First-principles data

r²SCAN+U predicts that Li4FeNbTe2O12 (space group P1) has a volume of the unit cell of 203.0 Å³ and a number of formula units Z of 1. r²SCAN gives Ti₃Nb₃Ir₂ (space group R32) a unit cell volume (hexagonal axes) of 390.0 Å³ and a number of formula units Z of 3. PET-MAD-S 1.6 (machine-learned potential) predicts that Mg₆SeSTe₄ (space group C2/m) has a cell volume V (24 atoms) of 572.8 Å³. r²SCAN+rVV10 predicts that ZnSnWSe₅ (space group P3) has a volume of the conventional unit cell (32 atoms) of 774.1 Å³. r²SCAN gives InTaO2 (space group P21/c) a unit cell volume of 1062 Å³, a number of formula units Z of 16 and a volume per atom of 16.59 Å³. r²SCAN+rVV10 gives V₂CrCo (space group P4/mmm) (remark: doubtful) a conventional cell volume (4 atoms) of 47.90 Å³. r²SCAN gives Ta₂NbCN₂ (space group Pm) a unit cell volume (6 atoms) of 70.22 Å³. PBEsol gives TaRuFe₄ (space group F4̄3m) a unit-cell volume (24 atoms) of 287.4 Å³ and a volume per atom of 11.98 Å³. PBE gives Mn₂Hf₂Ta₂O₁₁ (space group C2/m) a unit cell volume of 467.5 Å³ and a number of atoms in the cell of 34. HSE06 gives Pb₃ZrO₈ (space group C2/c) a unit cell volume (Z = 4) of 634.6 Å³ and a volume per atom of 13.22 Å³. PBE gives Li₃YNiSi₂ (space group P4/nmm) a unit-cell volume (Z = 2) of 240.0 Å³. PET-OMat-S+D3(BJ) (machine-learned potential) gives Li₂TaNbO₆ (space group R3) a volume of the unit cell (hexagonal axes, 30 atoms) of 318.8 Å³ and a volume per atom of 10.63 Å³. rMS-RPBEl predicts that HfAlGe (space group Cmcm) has a volume of the unit cell of 211.8 Å³ and a number of atoms in the cell of 12. PBE predicts that HfNbC2 (space group P4/mmm) has a volume of the conventional unit cell (Z = 1) of 47.54 Å³ and a volume per atom of 11.89 Å³. PBEsol predicts that YZrTiNi₉ (space group R3m) has a cell volume V (hexagonal axes, Z = 3) of 461.5 Å³ and a volume per atom of 12.82 Å³. PBEsol predicts that Zn₅Tl₂S₈ (space group I4̄m2) has a volume of the unit cell (30 atoms) of 646.1 Å³. PBE predicts that TiSiO₄ (space group F4̄3m) has a unit cell volume (Z = 4) of 501.9 Å³. r²SCAN gives C14 Be₂Re a cell volume V (Z = 4) of 116.8 Å³. PBEsol predicts that Cs₃TlIn₂O₆ (space group C2/m) has a volume of the unit cell (Z = 2) of 409.8 Å³. PBEsol predicts that MgSc₃Ru₂ (space group P4/mmm) has a unit-cell volume (6 atoms) of 110.5 Å³ and a volume per atom of 18.42 Å³. SCAN gives In₃GaN₄ (space group P3m1) a volume of the unit cell (8 atoms) of 116.0 Å³ and a volume per atom of 14.51 Å³. PET-OMAD-S+D3(BJ) (machine-learned potential) predicts that In₂Al₃As₅ (space group Imm2) has a unit cell volume of 482.1 Å³ and a number of atoms in the cell of 20. r²SCAN predicts that Zr₅H₈ (space group I4/m) has a unit cell volume (Z = 2) of 272.2 Å³ and a volume per atom of 10.47 Å³. r²SCAN predicts that CsAs2F7 (space group P-1) has a cell volume (20 atoms) of 388.2 Å³. AM05 predicts that TiPd (space group R-3m) has a cell volume (hexagonal axes, 6 atoms) of 91.04 Å³. HSE06 gives Na₃MnH₆ (space group R3̄) a cell volume (hexagonal axes) of 322.5 Å³, a number of atoms in the cell of 30 and a volume per atom of 10.75 Å³. r²SCAN gives FeNiSi₄ (space group P4/mmm) a cell volume V (Z = 1) of 76.44 Å³ and a volume per atom of 12.74 Å³. PET-OMat-S (machine-learned potential) predicts that fluorite-type CoSi2 (space group Fm-3m) has a volume of the conventional unit cell of 153.7 Å³ and a number of atoms in the cell of 12. PBEsol gives L12 Au₃Cu a unit cell volume (Z = 1) of 62.80 Å³. PBE predicts that tetragonal CsPb₂Br₅ has a volume of the conventional unit cell (Z = 4) of 1190 Å³ and a volume per atom of 37.19 Å³. r²SCAN gives Li2Ba2In (space group P4/mbm) a unit-cell volume (10 atoms) of 339.6 Å³. r²SCAN gives TiHf₂NbO₈ (space group C2/m) a volume of the conventional unit cell of 287.6 Å³ and a number of atoms in the cell of 24.